Simulation summary

crystal	space group	functional	remark	result
K3BaBi4MnFe7O20	Pmm2	r2SCAN meta-GGA	-	largest atom-resolved magnetic moment 3.62 Bohr magnetons; spontaneous magnetization 0.00 T; FM stabilisation energy against the most favourable competing order -335 meV per magnetic atom
titanium germanide Ti7Ge	C2/m	r2SCAN meta-GGA	-	largest atom-resolved magnetic moment 0.50 Bohr magnetons; spontaneous magnetization 0.00 T; Fermi-level spin polarization magnitude 1 %
NaNi2Pt4Au3	R-3m	r2SCAN meta-GGA	-	largest atom-resolved magnetic moment 1.22 Bohr magnetons; spontaneous magnetization 0.00 T; Fermi-level spin polarization magnitude 0.00 %; FM stabilisation energy against the most favourable competing order -4 meV per magnetic atom
CaLa3Mg5 intermetallic	P6_3/mmc	r2SCAN meta-GGA	the magnetic order is undecided	largest atom-resolved magnetic moment 0.18 Bohr magnetons; spontaneous magnetization 0.06 T; Fermi-level spin polarization magnitude 14 %; FM stabilisation energy against the most favourable competing order 3 meV per magnetic atom
Nb2Co3Sn2 intermetallic	R3m	r2SCAN meta-GGA	-	largest atom-resolved magnetic moment 1.50 Bohr magnetons; spontaneous magnetization 0.32 T; Fermi-level spin polarization magnitude 97 %; FM stabilisation energy against the most favourable competing order 12 meV per magnetic atom
gallium ruthenium oxide GaRuO4	Cmmm	r2SCAN meta-GGA	-	largest atom-resolved magnetic moment 1.51 Bohr magnetons; spontaneous magnetization 0.00 T; Fermi-level spin polarization magnitude 0.00 %; FM stabilisation energy against the most favourable competing order -31 meV per magnetic atom
indium molybdenum oxide In2MoO3	P-1	r2SCAN meta-GGA	the magnetic order is undecided	largest atom-resolved magnetic moment 0.08 Bohr magnetons; spontaneous magnetization 0.02 T; Fermi-level spin polarization magnitude 14 %; FM stabilisation energy against the most favourable competing order 1 meV per magnetic atom
orthorhombic CaVO3	-	r²SCAN+U+rVV10	-	largest atom-resolved magnetic moment 0.75 Bohr magnetons; spontaneous magnetization 0.00 T; FM stabilisation energy against the most favourable competing order -35 meV per magnetic atom